[r2SCAN+rVV10] CaSn2As2 (space group R-3m): conventional cell volume (hexagonal axes) = 388.9 Å³, number of atoms in the cell = 15
[AM05] vacancy-ordered double perovskite Cs2SnCl6: conventional cell volume = 1219 Å³, number of atoms in the cell = 36
[PET-MAD-S 1.6 (machine-learned potential)] In3GaAs4 (space group Amm2): conventional cell volume = 454.6 Å³, number of formula units Z = 2
[r2SCAN meta-GGA] Mn3Pt (space group P63/mmc): conventional cell volume (8 atoms) = 93.21 Å³